Task: estimate the DFT-r2SCAN result for Bi₂Ni₂Sr (P2₁/m, monoclinic).
Answer: Ni 3d electron count per atom (filled states) 9.0, occupied Ni 3d band center relative to the Fermi level -1.53 eV, Bi 6s electron count per atom (filled states) 1.8, occupied Bi 6s band center relative to the Fermi level -11.36 eV, Bi 6p electron count per atom (filled states) 3.8 and occupied Bi 6p band center relative to the Fermi level -3.25 eV

Q: What does DFT-PBEsol give for PtCo₃Ge₄ (C2/m, monoclinic) (with the lattice vectors of Co₃NiGe₄)?
A: The Debye temperature from elastic constants is 416.6 K.

Task: estimate the a dielectric-dependent hybrid with spin–orbit coupling result for β-Al0.75In0.25GaO3/β-Al1.25Ga0.75O3 on β-Al1.25Ga0.75O3(010) (remark: this method failed a lab check: barrier for holes).
Answer: valence band lineup (β-Al₀.₇₅In₀.₂₅GaO₃ measured from β-Al₁.₂₅Ga₀.₇₅O₃) 0.162 eV

Q: What does DFT-PBEsol give for Tl₂CSe₃ (C2/c, monoclinic) (remark: doubtful)?
A: The electron band mass is 0.57 m₀.

Q: What does DFT-r2SCAN give for GaMgCa₃ (Cmcm, orthorhombic)?
A: The Ga 4s electron count per atom (filled states) is 1.7, the occupied Ga 4s band center relative to the Fermi level is -5.66 eV, the Ga 4p electron count per atom (filled states) is 3.6 and the occupied Ga 4p band center relative to the Fermi level is -1.23 eV.

Task: estimate the DFT-r2SCAN result for SrRh6Se8 (R-3).
Answer: formation energy -0.62 eV/atom

Q: What does DFT-r2SCAN give for In₃AgZr₄ (I4/mmm, tetragonal)?
A: The electric field gradient (EFG) Vzz at zirconium nuclei is 4.45 ×10²¹ V/m², the (Vxx − Vyy)/Vzz at the Zr site is 0.26, the magnitude of e²qQ/h at the Zr site is 18.9 MHz, the highest nuclear quadrupole resonance frequency of zirconium is 5.61 MHz, the electric field gradient (EFG) Vzz at silver nuclei is -6.25 ×10²¹ V/m² and the (Vxx − Vyy)/Vzz at the Ag site is 0.00.

Q: What does DFT-r2SCAN give for AuAgScY (P4mm, tetragonal)?
A: The wavelength at the reflectance minimum is 470 nm and the dip reflectance is 28 %.

Task: estimate the DFT-r2SCAN result for Sn₄Y₃Ca₃ (Amm2, orthorhombic).
Answer: Ca 3d PDOS at EF (states/eV/Ca atom) 0.34, Y 4d PDOS at EF (states/eV/Y atom) 0.77, Sn 5s PDOS at EF (states/eV/Sn atom) 0.005 and Sn 5p PDOS at EF (states/eV/Sn atom) 0.23

Q: What does DFT-HSE06 give for CsCrCl3 (C2/c)?
A: The calculated band-gap energy is 3.23 eV.

Q: What does a learned potential, on slabs that it relaxed and DFT didn't give for SnCuCsS₃ (C2/c, monoclinic)?
A: The mean surface energy γ of the equilibrium morphology (slabs relaxed by ML force field, not by DFT) is 0.31 J/m2, the relative area of the predominant {hkl} family on the equilibrium crystal shape (ECS), from MLIP-optimized slabs without DFT reoptimization is 41 %, the flatness of the Wulff polyhedron based on surface slabs relaxed only with a machine-learned force field is 1.74, the equilibrium morphology elongation (slabs optimised with an ML potential, not with DFT) is 1.01 and the sphericity Ψ of the Wulff construction from slabs optimized with a machine-learned interatomic potential and not with DFT is 0.85.

Task: estimate the r2SCAN+rVV10 result for UInBr₆ (C2/m, monoclinic).
Answer: electron band mass 5.20 m₀

Q: What does r2SCAN with spin–orbit coupling give for Fe5O8 (C2/m)?
A: The spin part of the magnetisation is 0.33 T.

Q: What does DFT-PBEsol give for In₂PdAgAu₂ (C2, monoclinic) (remark: doubtful: the cells may differ in a second way, such as a distortion that only some of them made, so their differences needn't come from the stated change)?
A: The lowest zone-centre optic mode frequency (negative when imaginary) is 50.43 cm⁻¹.

Task: estimate the r2SCAN+U result for NiTi₃V₂P₆O₂₄ (R3, rhombohedral).
Answer: spontaneous magnetization 0.21 T

Q: What does r2SCAN+rVV10 shifted to the HSE06 gap give for C₆H₃Ag₂ClO₄S (P2₁/c, monoclinic)?
A: The long-wavelength limit of the optical refractive index n∞ is 1.90, the optical permittivity ε_opt is 3.62, the real refractive index (589 nm) is 1.96, the Δn(λ → ∞) is 0.287, the birefringence value (Δn) at λ = 589 nm is 0.327 and the Abbe number Vd is 21.

Task: estimate the DFT-r2SCAN result for the (102) surface of Ga3AlAs4 (I-42m).
Answer: surface energy σ 0.75 J/m2

Task: estimate the DFT-r2SCAN result for Sn₂In₆Mg₃ (P1, triclinic).
Answer: In 5s electron count per atom (filled states) 1.4, occupied In 5s band center relative to the Fermi level -4.92 eV, In 5p electron count per atom (filled states) 2.1, occupied In 5p band center relative to the Fermi level -3.13 eV, Sn 5s electron count per atom (filled states) 1.6 and occupied Sn 5s band center relative to the Fermi level -6.85 eV

Task: estimate the DFT-r2SCAN result for SnNi₂Sc₂ (P4/mbm, tetragonal).
Answer: a-axis thermal pressure coefficient at 300 K 4.1 MPa/K, thermal pressure slope ∂Pth/∂T along b at 300 K 4.1 MPa/K and thermal pressure coefficient along the c axis at 300 K 4.4 MPa/K

Q: What does DFT-r2SCAN give for Pb₃Li₁₄Rb₂O₁₄ (Immm, orthorhombic)?
A: The maximum phonon frequency is 714 cm⁻¹, the highest Γ-point LO phonon wavenumber is 699 cm⁻¹, the mean phonon frequency is 362 cm⁻¹, the Debye characteristic temperature from the first moment of the phonon spectrum is 694 K, the largest phonon band gap is 9 cm⁻¹ and the phonon zero-point energy EZP is 67.3 meV per atom.

Q: What does DFT-HSE06 give for 2H-CuAlO2 (P63/mmc) (+1.5% biaxial strain in the (10-10) plane, other dimensions held)?
A: The average nearest-neighbor distance is 1.901 angstrom, the shortest Al–neighbor distance in the first coordination shell is 1.913 angstrom and the longest Al bond length in the first coordination shell is 1.931 angstrom.

Q: What does DFT-r2SCAN give for the (011̄2) facet of Zn₂MoHf₃ (P3̄m1, trigonal)?
A: The surface energy σ is 2.06 J/m2.

Task: estimate the DFT-r2SCAN result for BaAu3GaS4 (I41/acd).
Answer: net magnetic moment μ 0.00 μ_B/atom

Task: estimate the r2SCAN+rVV10 result for Tl₂MgC₂O₆ (R3̄, rhombohedral).
Answer: electric field gradient (EFG) Vzz at thallium nuclei -9.02 ×10²¹ V/m², (Vxx − Vyy)/Vzz at the Tl site 0.00, electric field gradient (EFG) Vzz at magnesium nuclei 0.175 ×10²¹ V/m², (Vxx − Vyy)/Vzz at the Mg site 0.00, magnitude of e²qQ/h at the Mg site 0.842 MHz and highest nuclear quadrupole resonance frequency of magnesium 0.253 MHz

Task: estimate the DFT-HSE06 result for Zr₂MgAs₂ (P4/mbm, tetragonal).
Answer: density of electronic states g(E) within roughly 0.4 eV on either side of the Fermi level 0.309 states/eV per atom

Task: estimate the DFT-r2SCAN result for CaCs₂P₂O₆ (R3̄m, rhombohedral).
Answer: hull distance 9 meV per atom, cohesive energy (E_coh) 5.10 eV/atom and density ρ 4.27 g/cm³

Task: estimate the DFT-r2SCAN result for ordered Mg₀.₅Zn₄.₅Cu (P6/mmm, hexagonal).
Answer: elastic tensor component C11 187 GPa, elastic tensor component C12 73.3 GPa, elastic tensor component C13 51.0 GPa, elastic tensor component C33 115 GPa and elastic tensor component C44 25.7 GPa

Task: estimate the HSE06+BSE result for BiRbK₂F₆ (R3, rhombohedral).
Answer: binding energy Eb of the lowest-energy direct exciton 2.076 eV, energy of the first bright exciton 4.184 eV and real part of the complex refractive index at 589 nm with excitonic effects 1.614

Task: estimate the DFT-r2SCAN result for AgYSe₂ (P2₁2₁2₁, orthorhombic).
Answer: elastic tensor component C11 79.1 GPa, elastic tensor component C12 38.2 GPa, elastic tensor component C13 44.4 GPa, elastic tensor component C22 81.7 GPa, elastic tensor component C23 47.2 GPa and elastic tensor component C33 98.5 GPa

Task: estimate the HISS+SOC result for W₅SiN₆ (P3m1, trigonal).
Answer: atomic volume 11.0 Å^3/atom

Q: What does DFT-r2SCAN give for the (0001) facet of Na₂Nb₂P₆O₂₁ (P6₃/m, hexagonal) (outermost layer a half layer of Na, subsurface Nb, from the bulk band edges)?
A: The surface electron affinity (EA) is 3.84 eV.

Q: What does r2SCAN+rVV10 give for SnMnZnCuSe₄ (I4̄, tetragonal)?
A: The vib. free energy (50 K) is 23 meV per atom, the vib. free energy (100 K) is 17 meV per atom, the vib. free energy (200 K) is -9 meV per atom, the vib. free energy (298 K) is -46 meV per atom, the vib. free energy (600 K) is -203 meV per atom and the vib. free energy (1000 K) is -472 meV per atom.